First-principles data

PBEsol predicts that rhombohedral Zn2SbTi3O8 (R-3m) has a unit cell volume (hexagonal axes) of 477.4 Å³ and a number of formula units Z of 3.
rVV10 predicts that trigonal Ca6SO2Cl6 (P-31m) has a unit cell volume (Z = 1) of 340.4 Å³ and a volume per atom of 22.69 Å³.
r²SCAN+rVV10 gives spinel tin nitride a unit cell volume (56 atoms) of 733.0 Å³.
r2SCAN predicts that monoclinic hafnium tantalum nitride Hf5TaN6 (C2/m) has a cell volume of 274.1 Å³, a number of formula units Z of 2 and a volume per atom of 11.42 Å³.
LDA predicts that 1T-TiSe2 (P-3m1) has a cell volume (Z = 1) of 59.52 Å³ and a volume per atom of 19.84 Å³.
HSE06 gives BeGa2SiN4 (I-42m) a volume of the conventional unit cell of 156.4 Å³, a number of formula units Z of 2 and a volume per atom of 9.774 Å³.
r2SCAN predicts that Mg2AuO2Cl (R-3m) has a unit cell volume (hexagonal axes) of 261.0 Å³ and a number of formula units Z of 3.
PBE predicts that gallium arsenide (GaAs) has a volume of the conventional unit cell (Z = 4) of 190.1 Å³.
MACE-MPA-0 (machine-learned potential) predicts that rhombohedral ordered In0.5Al0.5P0.5As0.5 (R3m) has a unit cell volume (hexagonal axes, 12 atoms) of 296.9 Å³.
MACE-MPA-0 (machine-learned potential) predicts that orthorhombic ordered Hf0.5Zr0.5TaSi2 (Pmm2) has a volume of the unit cell (8 atoms) of 134.0 Å³.
PET-OMat-S (machine-learned potential) predicts that TaNbMoRh (P4mm) has a cell volume V (4 atoms) of 66.36 Å³ and a volume per atom of 16.59 Å³.
PBEsol gives LaAl2Sb2 (P-3m1) a conventional cell volume (Z = 1) of 130.6 Å³.